Calculated properties

VNbCaO₆ (space group Cm, No. 8) (+1.5% shear strain between [010] and [100]) was studied in GGA-PBEsol (remark: doubtful), where its direction-averaged hole mass mh (harmonic mean) equals 3.571 m₀.

Within r2SCAN meta-GGA, Hf5In2Al (space group I4/mmm) is found to have a cell volume per atom of 20.9 A^3/atom.